[PET-OMAD-S+D3(BJ) (machine-learned potential)] monoclinic LiAuI4 (space group P21/c): unit-cell volume (Z = 2) = 350.9 Å³
[PBEsol] tetragonal SrRuPdAs2 (space group I-4m2): volume of the unit cell = 195.6 Å³, number of formula units Z = 2, volume per atom = 19.56 Å³
[PBE+D3] hexagonal InGaGe (space group P63/mmc): cell volume (Z = 2) = 138.9 Å³, volume per atom = 23.15 Å³
[r2SCAN] orthorhombic Al2Ge2S7 (space group Pmn21): volume of the unit cell = 563.6 Å³, number of atoms in the cell = 22, volume per atom = 25.62 Å³
[PET-OMat-S (machine-learned potential)] InAl3As4 (space group Amm2): volume of the conventional unit cell (16 atoms) = 399.0 Å³
[PBEsol] InBN2 (space group P3m1): unit-cell volume (Z = 1) = 41.58 Å³
[TM] cubic CdMnAu2 (space group Fm-3m): cell volume (Z = 4) = 273.6 Å³, volume per atom = 17.10 Å³
[r2SCAN] tetragonal BeMoO4 (space group I-4): unit-cell volume (12 atoms) = 229.2 Å³, volume per atom = 19.10 Å³
[r2SCAN] tetragonal PtV2Si2 (space group P4/mbm): volume of the unit cell (10 atoms) = 133.7 Å³, volume per atom = 13.37 Å³
[PBE] antiperovskite La3AlC: unit cell volume (5 atoms) = 140.8 Å³, volume per atom = 28.16 Å³
[rev-vdW-DF2] monoclinic In2Se3S2 (space group Cm): unit cell volume (Z = 2) = 362.7 Å³, volume per atom = 25.91 Å³
[HSE06] tetragonal Pd4AuGaP (space group P4/mmm): unit-cell volume = 106.3 Å³, number of formula units Z = 1